We ran r²SCAN with HSE06 band edges on S-site F (F_S) in orthorhombic Sc2S3 (scandium(III) sulfide) (Fddd) (Wyckoff 16e, x = 0.37, y = 0.12, z = 0.12) (remark: further charges may be stable) and found that its ε(+/0) − Ev is 1.97 eV and its Ec − ε(+/0) is 0.02 eV. When Zr2PTe2 (R-3m) is calculated with r²SCAN+rVV10, the R at λ = 450 nm is 39 %, the R at λ = 550 nm is 42 %, the R at λ = 633 nm is 39 % and the R at λ = 650 nm is 38 %. When tetragonal ScMg2Zr (P4mm) is calculated with DFT (r2SCAN), the elastic constant C11 is 119 GPa, the elastic constant C12 is 12.8 GPa, the elastic constant C13 is 41.0 GPa, the elastic constant C33 is 78.2 GPa, the elastic constant C44 is 64.5 GPa and the elastic constant C66 is 21.1 GPa. When V2AlC(0001) (P63/mmc) deposited on ZnS(110) (F-43m), lattice match 3 is calculated with r²SCAN+rVV10 (remark: this method failed a lab check: work of separation), the work of separation is 2.62 J/m². We ran HSE06 + spin-orbit coupling on mobile electrons in orthorhombic SrS3 (strontium trisulfide) (Aea2) and found that its peak relaxation-time-normalized power factor at 300 K is 11 ×10¹⁰ W/(m K² s), its peak relaxation-time-normalized power factor at 600 K is 27 ×10¹⁰ W/(m K² s) and its peak relaxation-time-normalized power factor at 900 K is 40 ×10¹⁰ W/(m K² s). We ran r²SCAN+D4 on tetragonal TaTe (P4/nmm) and found that its net magnetization is 0.00 μ_B/atom. We ran DFT (r2SCAN) on glassy GeSbTeSe (atomic ratio Ge:Sb:Te:Se = 14:18:51:17) (remark: a learned potential made the glass) and found that its εs is 27.909. When monoclinic CsBeBrCl2 (Cc) is calculated with r²SCAN+D3(BJ), the lowest optical-branch frequency at the BZ center (negative for an imaginary mode) is 35.41 cm^-1, the orientationally averaged electronic relative permittivity εr,∞ is 2.683 and the n∞ (orientational average) is 1.638. When monoclinic GeSbTe3 (P21/m) (+1.5% shear deformation between [010] and [100]) is calculated with r²SCAN+rVV10, the strain-induced change in total energy is 0.471 meV per atom and the shear stress is 0.237 GPa. When glassy B–Si–Y–Zn–O (22.7 at.% B, 7 at.% Si, 7 at.% Y, 2.3 at.% Zn and 60.9 at.% O) is calculated with r²SCAN+rVV10 (remark: a learned potential made the glass), the longitudinal sound velocity vl is 5.25 km s⁻¹ and the transverse sound velocity is 2.81 km s⁻¹. We ran DFT (r2SCAN) on orthorhombic Ti3VRu4 (Pmmm) and found that its Bader volume averaged over Ti sites is 9.0 Å3, its Bader volume averaged over V sites is 9.8 Å3 and its Bader volume averaged over Ru sites is 19.1 Å3. We ran DFT (r2SCAN) on Mg2InNbO6 (R3) and found that its one-dimensional root-mean-square displacement of indium at 0 K is 3.3 pm and its one-dimensional root-mean-square displacement of indium at 300 K is 6.3 pm.